Bi3SbTe6 (P2_1/m)
functional: r2SCAN+rVV10
net magnetic moment: 0.00 μB/formula unit

gadolinium orthogallate (GdGaO3) (R3c)
functional: hybrid DFT (HSE06)
remark: another spin order may be lower
net magnetic moment: 7.0 μB/formula unit

Rb3FeO4 (Fmm2)
functional: r2SCAN+U
net magnetic moment: 0.00 μB/formula unit

SrPdO3 (C2/c)
functional: DFT (r2SCAN)
net magnetic moment: 0.00 μB/formula unit

Cu2IrO6 (Pnnm)
functional: DFT (r2SCAN)
net magnetic moment: 0.00 μB/formula unit

HfAlB4 (Pbam)
functional: DFT (r2SCAN)
net magnetic moment: 0.00 μB/formula unit

AgMg2AlSe4 (Pmn21)
functional: r2SCAN+rVV10
net magnetic moment: 0.00 μB/formula unit

CaBeAsF (P4/nmm)
functional: DFT (r2SCAN)
net magnetic moment: 0.00 μB/formula unit

Zn5In2S8 (I-4m2)
functional: DFT (r2SCAN)
net magnetic moment: 0.00 μB/formula unit

Ni2Ir2Cu (P-1)
functional: DFT (r2SCAN)
net magnetic moment: 0.00 μB/formula unit

U2N3I3 (Pm)
functional: r2SCAN+rVV10
net magnetic moment: 0.21 μB/formula unit

Dy3CdC (Pm-3m)
functional: r2SCAN+rVV10
remark: 4f moments left out
net magnetic moment: 0.99 μB/formula unit

Ga4As2O9 (P321)
functional: r2SCAN+rVV10
net magnetic moment: 0.00 μB/formula unit

Ti4VN4 (I4/m)
functional: DFT (r2SCAN)
net magnetic moment: 1.37 μB/formula unit

PtAu2O5 (P2/m)
functional: DFT (r2SCAN)
remark: the magnetic order is undecided
net magnetic moment: 0.59 μB/formula unit

BaSnBrCl3 (P2_1/m)
functional: r2SCAN+rVV10
net magnetic moment: 0.00 μB/formula unit